First-principles data

[DFT (r2SCAN)] Ag3Au2In in R32: transport spin polarisation Pt (negative for minority spin) = 0.00 %, lowest Drude plasma frequency in any crystal direction = 7.41 eV, largest plasma energy ħω_p along any direction = 7.77 eV, ρ0λ = 10.7 10⁻¹⁶ Ω m², resistivity × electron MFP, best axis = 10.6 10⁻¹⁶ Ω m², ρ × λ (worst-case axis) = 10.9 10⁻¹⁶ Ω m²
[DFT (r2SCAN)] orthorhombic Co4Ga6ScTi in Amm2: cell volume per atom = 14.2 Å3/atom
[r²SCAN with HSE06 band edges] Sr3P6O6N8 in P-3, interstitial N (remark: further charges may be stable): unpaired-spin count for q = +3 = 0.00, unpaired-spin count for q = +2 = 1, unpaired-spin count for q = +1 = 0.00, unpaired-spin count for q = -1 = 0.00, unpaired-spin count for q = -3 = 0.00
[DFT (r2SCAN)] tetragonal In2Ti in P4/mmm: CIELAB lightness = 75, a* coordinate in CIELAB color space = -2, colour coordinate b* = -1, chroma in the CIE L*a*b* colour space = 2
[DFT (r2SCAN)] tetragonal Ga2GeTa5 in I4/mcm: real part of the dielectric function at 633 nm = 6.7, ε″(633 nm) = 23
[hybrid DFT (HSE06)] amorphous CaMgSi2O6, Cr on Mg's site (remark: this method failed its lab check; a learned potential made the glass; HSE06 spreads holes too much in silica; often metastable; the carrier often lies away from the defect): σ of ε(+3/+2) − E_VBM over sites = 0.39 eV
[DFT (r2SCAN)] hexagonal B2Ni8YZr in P6/mmm: shear modulus μ = 87 GPa, elastic modulus (E) = 226 GPa
[DFT (r2SCAN)] tetragonal Au4MnZr in P4/mmm: d ln M/d ln V = 0.28, incompressibility K = 142 GPa